Simulation summary

crystal & space group & case & functional & remark & result \\
\hline
monoclinic Te$_2$V & C2/m & V 2p core level, reference: vanadium, in space group 229 & DFT-r2SCAN & - & core-electron binding energy (CEBE) measured from the Fermi level 511.74 eV; XPS chemical shift -0.36 eV; ΔBE (initial-state contribution) 0.44 eV; relaxation contribution to the binding energy shift -0.80 eV \\
WMo3Se4S4 & P3m1 & - & r2SCAN+rVV10 & - & W 5d orbital occupancy per atom 5.0; mean energy of the filled tungsten 5d states measured from the valence band edge -3.00 eV; Mo 4d orbital occupancy per atom 5.2; mean energy of the filled molybdenum 4d states measured from the valence band edge -3.51 eV; Se 4p orbital occupancy per atom 4.2; mean energy of the filled selenium 4p states measured from the valence band edge -3.48 eV \\
Ca2Rh2Ge & Fdd2 & - & DFT-r2SCAN & - & Rh 4d orbital occupancy per atom 8.7; centroid of the occupied Rh 4d PDOS (E$_F$ = 0) -2.07 eV; Ge 4s orbital occupancy per atom 1.5; centroid of the occupied Ge 4s PDOS (E$_F$ = 0) -9.08 eV; Ge 4p orbital occupancy per atom 3.1; centroid of the occupied Ge 4p PDOS (E$_F$ = 0) -3.18 eV \\
delafossite AgInO$_2$ & - & Ag self-interstitial, host decomposition products as atomic reservoirs & r2SCAN with HSE06 band edges & - & formation energy in the 0 charge state with the Fermi level at the valence band maximum 1.88 eV \\
monoclinic FeMgO$_5$P & Cc & - & r2SCAN+U & - & principal EFG component V$_{zz}$ at the Mg site -2.87 ×10²¹ V/m²; Mg-site field-gradient asymmetry parameter 0.29; magnitude of the Mg quadrupole coupling constant 13.8 MHz; highest-frequency Mg NQR line 4.07 MHz; principal EFG component V$_{zz}$ at the Fe site -17.2 ×10²¹ V/m²; Fe-site field-gradient asymmetry parameter 0.16 \\
orthorhombic Al$_3$La$_2$Pd$_4$ & Cmce & - & DFT-PBEsol & - & magnetization M 0.00 Bohr magnetons per atom \\
monoclinic AlO$_4$Ta & P2/c & - & HSE06+BSE & - & lowest direct exciton binding energy 0.762 eV; energy of the lowest optically active exciton 4.828 eV; n at 589 nm including e–h interaction 2.198 \\
orthorhombic AuKO$_2$Rb$_2$ & Pnnm & - & r2SCAN+rVV10 & - & energy above the convex hull 36 meV/atom; cohesive energy E$_c$ 3.14 eV atom⁻¹; ρ$_{calc}$ 5.23 g/cm^3; E$_{form}$ (SOC) -1.119 eV atom⁻¹ \\
copper(111) deposited on Bi$_2$GeTe$_4$(0001) & - & - & r2SCAN+rVV10 with HSE06 band edges & this method failed a lab check: a barrier's change between two metals on one substrate & φ$_{Bp}$ 0.887 eV \\
columbite-type MgO$_6$V$_2$ & - & substitutional Li on the Mg site & r2SCAN with HSE06 band edges & - & unpaired electron number in the q = 0 state 1; unpaired electron number in the q = -1 state 0.00 \\
cubic Ca$_2$H$_6$V & Fm$\bar{3}$m & - & DFT-r2SCAN & - & electron DOS effective mass 2.3 m_e; N$_C$ (300 K) 8.5e+19 per cm³; separation between the lowest conduction band and the next one of the same spin 0.00 eV; m$_h$* 23 m_e; hole DOS mass m$_{dh}$ 22 m_e; N$_v$ at 300 K 2.6e+21 per cm³ \\
monoclinic OSc$_3$Zr & Cm & (110) surface plane, ScZr-terminated, with ScZr and O beneath & DFT-r2SCAN & - & work function φ 3.32 eV \\
Pnma ScAlO3(110) on Cmc21 Si2N2O(010) & - & - & r2SCAN+rVV10 & - & work of separation W$_{sep}$ 2.81 J m⁻²; shortest nearest-neighbour distance across the interface 1.60 Å; interface dipole -1.09 eV \\
Pb2SeTe & Pmm2 & - & DFT-HSE06 & - & mean atomic volume 32.6 Å3/atom \\
orthorhombic AgMn$_4$Pd$_5$ & Pmmm & - & DFT-r2SCAN & - & elastic tensor component C$_{11}$ 219 GPa; elastic tensor component C$_{12}$ 124 GPa; elastic tensor component C$_{13}$ 73.8 GPa; elastic tensor component C$_{22}$ 194 GPa; elastic tensor component C$_{23}$ 127 GPa; elastic tensor component C$_{33}$ 207 GPa \\
hexagonal Ba$_3$O$_9$Sb$_2$Zn & P6$_3$/mmc & electrons in the conduction band & r2SCAN+SOC & - & maximum power factor per unit relaxation time (PF/τ) at 300 K 2.3 ×10¹⁰ W/(m K² s); maximum power factor per unit relaxation time (PF/τ) at 600 K 6.7 ×10¹⁰ W/(m K² s); maximum power factor per unit relaxation time (PF/τ) at 900 K 12 ×10¹⁰ W/(m K² s) \\